First-principles data

| compound | space group | case | lab value | functional | remark | result |
|---|---|---|---|---|---|---|
| MgPt₂Al | P4/mmm | - | - | mBEEF | - | density of electronic states g(E) within roughly 0.2 eV on either side of the Fermi level 0.254 states/eV per atom; ⟨vF⟩ 7.837 10⁵ m/s |
| dicobalt boride | I4/mcm | - | - | r²SCAN | - | spin polarization at EF -46 % |
| HfPSe | Immm | - | - | r²SCAN | - | ε2 at 3 eV excluding the intraband (Drude) term 14; ε2 at 5 eV excluding the intraband (Drude) term 13 |
| benitoite-type BaTiSi₃O₉ | - | - | - | r2SCAN shifted to the HSE06 gap | - | energy at which direct absorption first reaches 1 per micrometre 5.06 eV; theoretical energy difference ΔE (absorption onset minus band gap) 0.02 eV; energy at which direct absorption first reaches 10 per micrometre 5.27 eV; direct-transition absorption coefficient α(589 nm) 0.00 per μm; ideal solar conversion efficiency of a 0.5 micron thick PV cell without phonon-assisted absorption 0.0 % |
| Ca4Rh4Si3 | C2/c | - | - | r²SCAN | - | density of electronic states at εF 0.49 per eV per atom |
| tetragonal CuGaSe₂ (110) deposited on orthorhombic Sr₂Ta₂O₇ (010) | - | - | - | r2SCAN+rVV10 | - | ideal work of separation 0.73 J m-2; closest atomic contact across the interface 1.97 Å; dipole potential step across the interface 1.26 eV |
| CaTi2O5 | Pbam | interstitial Ti, in the growth that favours it most | - | r2SCAN with HSE06 band edges | further charges may be stable | formation energy at the VBM for charge state +4 -11.28 eV; formation energy at the VBM for charge state +3 -8.46 eV; formation energy at the VBM for charge state +2 -5.24 eV |
| Mg₅Ga₂/β-Ga₂O₃ (010) Schottky junction | - | - | - | r2SCAN with HSE06 band edges | this method failed its lab check | Ec − EF at the interface 0.07 eV; EF − Ev at the interface 4.11 eV |
| germanium carbide | R3m | in the SiC lattice | - | LAK | - | electron band mass 0.48 m_e |
| C54 titanium disilicide | - | biaxially strained by -1.2% in the (001) plane | - | r²SCAN | - | lowest Γ-point phonon frequency excluding acoustic modes (imaginary reported as negative) 200.5 cm^-1 |
| Cd₃Pt₄Zn | I4/mmm | - | - | HSE12s | - | average volume per atom 16.4 Å^3/atom |
| Fe₆AlSi | P4/mmm | - | - | r²SCAN | - | ε2 at 0.5 eV excluding the intraband (Drude) term 50; ε2 at 0.75 eV excluding the intraband (Drude) term 45; ε2 at 1 eV excluding the intraband (Drude) term 46; ε2 at 1.25 eV excluding the intraband (Drude) term 40; ε2 at 1.5 eV excluding the intraband (Drude) term 39; ε2 at 2 eV excluding the intraband (Drude) term 26 |
| HgSnSeTe | P3m1 | - | - | HSE06 | doubtful: it includes the strain energy of another functional's geometry | formation enthalpy -0.16 eV atom⁻¹ |
| C5H14N2O7Se2V | P21 | - | - | r2SCAN+rVV10 | - | ∂Eg/∂p 20.4 meV/GPa; theoretical change in band gap per unit volumetric strain -0.46 eV; theoretical slope of the minimum direct gap vs. ln(V/V0) -0.58 eV; bulk modulus of elasticity 22.5 GPa |
| ZrTi3Si4 | Pm | - | - | HSE06 | - | density of electronic states g(E) within roughly 0.2 eV on either side of the Fermi level 0.201 states/eV per atom |
| tetragonal CuAl₂ (101) deposited on hexagonal MnAs (101̄0) | - | - | - | r2SCAN+rVV10 | - | ideal work of separation 1.52 J m-2; closest atomic contact across the interface 2.32 Å; contact potential difference Φ(CuAl₂) − Φ(MnAs) -0.25 eV |
| LiZn₂Mn₃O₈ | C2/m | - | - | r2SCAN+U | - | E_above_hull 6 meV per atom; ρ 5.09 g/cm³ |
| double perovskite barium indium niobate(100) | - | O termination above 2 Ba, from the bulk band edges | - | r²SCAN | - | surface electron affinity (EA) 0.16 eV |
| RbCuCoSe3 | P21/m | - | - | r²SCAN | - | density of electronic states at εF 0.50 per eV per atom |
| Sr4TlSn3 | Pmm2 | - | - | r²SCAN | - | plasma energy ħω_p 2.17 eV; vF,rms 4.96 ×10⁵ m/s; product of resistivity and mean free path 55.5 ×10⁻¹⁶ Ω m²; minimum plasma frequency 0.68 eV; maximum plasma frequency 3.13 eV; ρλ product along the best axis 27.8 ×10⁻¹⁶ Ω m² |
| Pd2Au3Ga2 | C2/m | - | - | r²SCAN | - | electron occupation of the 4p subshell per gallium atom 2.2; Ga 4p-band center vs. EF (occupied states) -4.37 eV |
| Ni(SeO₃)₂ | P2₁/c | - | - | r2SCAN+U | - | formation enthalpy -0.81 eV atom⁻¹ |
| CrTi₂O₅ | P1̄ | temperature: 600, mass of: Ti, mass: 125.0 | - | Boltzmann equation in r2SCAN+U, with Ti's mass set to 125 | without scattering by spins | directionally averaged κL at 600 K from the r2SCAN+U phonon BTE with one element's mass altered 5.37 W/m-K; largest eigenvalue of the κl tensor at 600 K (Peierls–Boltzmann equation, r2SCAN+U, mass of one species rescaled) 5.56 W/m-K; minimum over directions of the lattice thermal conductivity κl at 600 K from r2SCAN+U Boltzmann transport with mass substitution on one element 5.08 W/m-K; ratio of highest to lowest directional lattice thermal conductivity at 600 K from the Boltzmann transport equation with r2SCAN+U and a modified atomic mass for one element 1.09; directionally averaged lattice thermal conductivity of the isotopically pure crystal at 600 K from the Boltzmann transport equation using r²SCAN+U, with an altered atomic mass for one element 5.40 W/m-K; κL along a at 600 K (r2SCAN+U BTE, one element's mass changed) 5.25 W/m-K |
| C₂₂H₁₈Br₂N₂O₈ | C2/m | - | - | r2SCAN+rVV10 | - | electron occupation of the 2p subshell per carbon atom 2.6; barycentre of the filled part of the C 2p band referenced to the valence band edge Ev -4.79 eV; electron occupation of the 1s subshell per hydrogen atom 0.6; barycentre of the filled part of the H 1s band referenced to the valence band edge Ev -6.32 eV; electron occupation of the 2p subshell per oxygen atom 4.7; barycentre of the filled part of the O 2p band referenced to the valence band edge Ev -3.36 eV |
| TaPtGe | Pnma | - | - | r²SCAN | - | average interband ε₂ between 800 and 2500 nm 28 |
| CaF2 | Fm-3m | - | shear modulus = 40.9 GPa (polycrystal), Young's modulus = 98.6 GPa (polycrystal, hot-pressed), Poisson's ratio = 0.283 (fluorite, 298 K, Hill average of single-crystal constants, pulse ultrasonic), C11 = 164.2 GPa (298 K, adiabatic), C12 = 43.98 GPa (single crystal, 298 K) | revPBE+D3 | - | shear modulus (isotropic average) 37.6 GPa; effective isotropic Young modulus Y 96.7 GPa; aggregate Poisson's ratio 0.287; elastic constant C11 152 GPa; elastic constant C12 37.5 GPa; elastic constant C13 37.5 GPa |
| V₈Ru₃Pd | P4/mmm | - | - | PET-OMat-S (machine-learned potential) | - | average volume per atom 13.6 Å^3/atom |
| HfNb₃C₄ | Cmmm | - | - | PET-OMat-S (machine-learned potential) | - | lowest Γ-point phonon frequency excluding acoustic modes (imaginary reported as negative) 97.55 cm^-1 |
| CrMn₆SnN₂ | P4/mmm | - | - | r²SCAN | - | real permittivity ε′ at 633 nm 2.2; Im(ε) at 633 nm 19 |
| Mg₃Ge₂ZnO₆ | Pm | - | - | rVV10 | - | ρ 4.208 g/cm³; average distance from each atom to its closest neighbor 2.004 Å; cell length a 3.752 Å; unit cell dimension b 4.217 Å; lattice parameter c 9.464 Å; angle β between the conventional lattice vectors a and c 90.33 ° |
| C₃₂H₂₀Cl₄Cu₂N₂O₈ | C2/m | - | - | r2SCAN+rVV10 | - | electron occupation of the 2p subshell per nitrogen atom 3.2; barycentre of the filled part of the N 2p band referenced to the valence band edge Ev -4.76 eV; electron occupation of the 1s subshell per hydrogen atom 0.7; barycentre of the filled part of the H 1s band referenced to the valence band edge Ev -6.34 eV; electron occupation of the 3d subshell per copper atom 9.2; barycentre of the filled part of the Cu 3d band referenced to the valence band edge Ev -2.37 eV |
| Rb₂LiZrOF₅ | I4mm | - | - | PBEsol | - | lowest Γ-point phonon frequency excluding acoustic modes (imaginary reported as negative) 64.76 cm^-1; ε∞ (isotropic average) 2.463; directionally averaged long-wavelength refractive index 1.569; birefringence n∥ − n⊥ relative to the optic axis 0.051 |